{"compound": "Ni4Ag", "space_group": "R-3m", "method": "PBEsol", "formation enthalpy [eV atom⁻¹]": 0.18}
{"compound": "ZrWC2", "space_group": "R-3m", "method": "r²SCAN", "formation enthalpy [eV atom⁻¹]": -0.47}